First-principles data

- BaSnSi2O6 (space group Cmcm), at 300 K: r²SCAN cubic-to-harmonic force ratio in percent at classical thermal displacements 13, percentage share of four-phonon interactions in the scattering of heat-conducting phonons 11, percentage contribution of tunneling to thermal conductivity 11
- praseodymium calcium oxyborate (Ca4PrO(BO3)3) (space group #8): HSE06 (remark: 4f levels left out) calculated direct band gap 6.08 eV